Q: What does r2SCAN with HSE06 band edges give for O vacancy in BaSr4Ti5O15 [P4/mmm] (site 2h at 0.5 0.5 0.2, in the growth that favours it most) (remark: further charges may be stable; The perfect crystal gains by a distortion that a defect or a carrier set off in another calculation, so it is probably unstable at 0 K, and these numbers are for the undistorted form)?
A: The defect formation energy at mid-gap is -3.30 eV.

Q: What does GAM give for YCd2Al2 intermetallic [I4/mmm, #139]?
A: The ΔHf is 0.2 eV/atom.

Task: estimate the r2SCAN result for CaAlSn [P63/mmc].
Answer: Ca 3d PDOS at EF (states/eV/Ca atom) 0.13, Al 3p PDOS at EF (states/eV/Al atom) 0.069, Sn 5s PDOS at EF (states/eV/Sn atom) 0.015 and Sn 5p PDOS at EF (states/eV/Sn atom) 0.057

Task: estimate the r2SCAN+rVV10 result for the lanthanum gold arsenide La2Au3As3 [P63/mcm, #193].
Answer: ΔHf -0.8 eV/atom

Q: What does PET-MAD-S 1.6 (machine-learned potential) give for PbZnAsSb [Cc, #9]?
A: The GH is 22.56 GPa, the aggregate Young's modulus Y (VRH) is 58.48 GPa, the Poisson's ratio (Voigt–Reuss–Hill average) is 0.296, the polycrystalline longitudinal sound velocity is 3.438 km s⁻¹, the transverse wave speed cT in a polycrystalline solid is 1.851 km s⁻¹ and the Debye temperature derived from elastic moduli is 198.9 K.

Q: What does LDA give for CoBa2PO6 [Fm-3m, #225] (spins ferromagnetic)?
A: The net spin moment is 0.4 μB/atom.

Task: estimate the r2SCAN+rVV10 result for ZnBeTe2 [P-4m2] (at 300 K).
Answer: phonon thermal conductivity 21 W/(m K), lattice thermal conductivity without isotope scattering 23 W/(m K), lattice thermal conductivity including grain-boundary scattering (100 nm grains) 9.3 W/(m K), phonon thermal diffusivity Dph 14 mm²/s, ρc_v 1.49 MJ/(m³ K) and mode-heat-capacity-weighted average anharmonic linewidth as a percentage of frequency 0.50

Task: estimate the Boltzmann equation in r2SCAN, with Sc's mass set to 69.7 result for ScAl4N5 [R3m] (temperature: 300, grain: 20, mass of: Sc, mass: 69.7).
Answer: direction-averaged κL (20 nm grains, 300 K, r²SCAN phonon BTE, one element's mass changed) 20.58 W/(m K)

Task: estimate the r2SCAN result for Y3Cu3Sb4 [I-43d].
Answer: effective mass of electrons 0.29 mₑ

Q: What does r2SCAN give for YHfRhIr intermetallic [F-43m, #216]?
A: The density of states at the Fermi level with spin-orbit coupling is 0.61 per eV per atom and the cohesive energy Ec including the spin-orbit interaction is 6.31 eV/atom.

Task: estimate the r2SCAN shifted to the HSE06 gap + SOC result for Ba3Bi2F12 [P1].
Answer: refractive index extrapolated to infinite wavelength 1.64, optical dielectric constant 2.70, refractive index at a wavelength of 589 nm 1.66, Δn(λ → ∞) 0.033, Δn(589 nm) 0.037 and Abbe number 46

Q: What does r2SCAN+rVV10 give for Gd2H2ICl3 [P3m1, #156]?
A: The calculated electronic band gap is 2.5 eV.

Q: What does HSE06 give for TiSn3O8 [Pc]?
A: The calculated electronic band gap is 3.3 eV.

Task: estimate the HSEsol result for B2 TiAu [Pm-3m] (at 7.5 GPa) (remark: doubtful).
Answer: net spin moment 0.7 μB/atom

Q: What does r2SCAN give for the scandium hafnium nitride Sc4HfN4 [I4/m, #87]?
A: The modulus of elasticity in shear is 127 GPa, the modulus of elasticity is 308 GPa, the lateral contraction ratio ν is 0.21, the density is 5.97 g/cm3, the bulk modulus is 179 GPa and the universal anisotropic index is 0.03.

Q: What does HISS give for PdLaGe2Si [I4mm, #107] (-2% biaxial strain in the (100) plane)?
A: The calculated electronic band gap is 0.0 eV.